Simulation summary

According to r2SCAN+rVV10, MgZnSnSe4 (I-4) has a molar heat capacity at constant volume at 50 K of 62.3 J/(mol K), a molar heat capacity at constant volume at 100 K of 114.8 J/(mol K), a molar heat capacity at constant volume at 200 K of 154.0 J/(mol K), a molar heat capacity at constant volume at 298 K of 164.5 J/(mol K), a molar heat capacity at constant volume at 600 K of 172.2 J/(mol K) and a molar heat capacity at constant volume at 1000 K of 173.6 J/(mol K).
At the r2SCAN meta-GGA level, SnAgGe2Se4 (Fmm2, orthorhombic) shows an energy above the convex hull of 73 meV/atom, a cohesive energy (E_coh) of 3.22 eV per atom, a D(EF) of 0.31 per eV per atom, a Sommerfeld parameter γ from the bare DOS at EF of 5.92 mJ/(mol K²), a density ρ of 6.17 g/cc and a formation energy per atom including spin-orbit coupling of -0.219 eV per atom.